Simulation summary

Q: What does PBEsol+SOC give for neutral V_Al in Al2 S3 [I41md] (cell size N_atoms = 40)?
A: The net spin moment of the cell is 1.001 μB, the largest spin moment on one atom is 0.284 μB and the largest orbital moment on one atom, in size is 0.000 μB.

Task: estimate the DFT (PBEsol) result for Sb_S (next to 3 Ba and 3 Ca) in Ba2 Ca1 S3 [P-3m1] (1/12 substitution).
Answer: net spin moment of the cell 1 μB and largest spin moment on one atom 0.341 μB

Task: estimate the r2SCAN+D3(BJ) result for Cl_O in Ba2 Bi1 O6 Os1 [R-3] (1/18 substitution) (remark: not the ground state).
Answer: net spin moment of the cell 8 μB and largest spin moment on one atom 1.567 μB

Q: What does DFT (r2SCAN) give for neutral V_Sn (site 2 of 2) in Cd3 O8 Sn2 Zn1 [Pm] (cell size N_atoms = 28)?
A: The net spin moment of the cell is 4 μB and the largest spin moment on one atom is 0.834 μB.

Q: What does MGGAC give for Hg_In in cubic In2Ge2O7 (1/8 substitution)?
A: The net spin moment of the cell is 1.015 μB and the largest spin moment on one atom is 0.113 μB.

Task: estimate the N12 result for Re_Ga in beta-GaS [P63/mmc] (1/16 substitution) (remark: doubtful).
Answer: net spin moment of the cell 0.000 μB and largest spin moment on one atom 0.000 μB

Q: What does rVV10 give for neutral V_I (site 1 of 3) in Br1 I3 Mg2 [Pm] (cell size N_atoms = 24)?
A: The net spin moment of the cell is 1 μB and the largest spin moment on one atom is 0.069 μB.

Task: estimate the DFT (r2SCAN) result for a neutral Cr vacancy in Ca2CrNbO6 [P21/c] (40-atom cell) (remark: not the ground state).
Answer: net spin moment of the cell 6 μB and largest spin moment on one atom 1.812 μB

Task: estimate the DD-PBE0 result for Mg_Sn in stannite-type Ag2ZnSnS4 (1/4 substitution) (remark: doubtful).
Answer: net spin moment of the cell 2 μB

Q: What does DFT (PBEsol) give for a neutral Al vacancy in HfCrRuAl [F-43m] (32-atom cell) (remark: doubtful: the moment doesn't fit the electron count, so bands are partly filled on this k-mesh)?
A: The net spin moment of the cell is 25.44 μB and the largest spin moment on one atom is 2.964 μB.

Task: estimate the r2SCAN+rVV10 result for neutral Zn_Ga in Al1 Ga1 N4 Zn3 [Cc] (cell size N_atoms = 36).
Answer: net spin moment of the cell 1 μB and largest spin moment on one atom 0.304 μB

Task: estimate the vdW-DF-C09 result for Mo substituting for Cd in zinc-blende CdTe [F-43m] (1 in 16) (remark: doubtful: a missing or small moment may come from starting with too little spin, or none).
Answer: net spin moment of the cell 0.250 μB and largest spin moment on one atom 0.214 μB

Task: estimate the DFT (r2SCAN) result for Ge_O in rutile (TiO2) (1/32 substitution) (remark: doubtful: two programs disagree under PBEsol).
Answer: net spin moment of the cell 4 μB and largest spin moment on one atom 0.378 μB

Q: What does r2SCAN+D3(BJ) give for Sb_Ti in Hf4 S10 Ti1 [P-3m1] (1/4 substitution) (remark: doubtful: the moment doesn't fit the electron count, so bands are partly filled on this k-mesh)?
A: The net spin moment of the cell is 0.778 μB and the largest spin moment on one atom is 0.119 μB.

Q: What does MS1 give for Sr substituting for Cs in CsKPdH4 [I-4m2] (1 in 4) (remark: doubtful)?
A: The net spin moment of the cell is 0.135 μB and the largest spin moment on one atom is 0.008 μB.

Q: What does r2SCAN+D4 give for a neutral Al vacancy (site 4 of 4) in InGaAl4P6 [P3m1] (48-atom cell) (remark: doubtful: the moment doesn't fit the electron count, so bands are partly filled on this k-mesh)?
A: The net spin moment of the cell is 1.223 μB and the largest spin moment on one atom is 0.370 μB.